Computed values

Crystal & Symmetry & System & Method & Remark & r2SCAN CH₄* dissociation barrier [eV] & Dissociative adsorption barrier of gas-phase CH₄ (r2SCAN) [eV] & r2SCAN transition-state energy for CH₄ dissociation [eV] \\
\hline
LiMnSiO4 & Cmcm & (110) surface & r2SCAN & on (110), C next to Mn, H to Mn and O & 1.54 & 1.413 & 1.41 \\